Computed values

DFT-LDA gives Cu₄W (space group I4/m, No. 87) a volume of the unit cell (10 atoms) of 119.4 Å³ and a volume per atom of 11.94 Å³.
SevenNet-0 (machine-learned potential) predicts that L12 FePd₃ (space group Pm3̄m, No. 221) has a cell volume of 59.27 Å³ and a number of atoms in the cell of 4.
DFT-LDA predicts that AlCo₂Nb₂ (space group Immm, No. 71) has a unit cell volume (Z = 2) of 138.0 Å³.
r2SCAN meta-GGA gives AlPt₁₁Ge₂₄ (space group P2/m, No. 10) a unit cell volume of 640.1 Å³, a number of formula units Z of 1 and a volume per atom of 17.78 Å³.